Task: estimate the PET-OMat-S (machine-learned potential) result for quartz (silica) (space group #152).
Answer: lowest optical phonon at the zone centre (negative if imaginary) 118.2 cm⁻¹

Task: estimate the DFT-PBEsol result for PtCuAl3 (space group #156).
Answer: lowest optical phonon at the zone centre (negative if imaginary) 115.4 cm⁻¹, resistivity from phonons at 300 K (in the basal plane) 7.991 μΩ cm, resistivity from phonons at 300 K (along c) 10.33 μΩ cm, electron-phonon coupling constant λ 0.216 and electrons' mean free path at 300 K 19.88 nm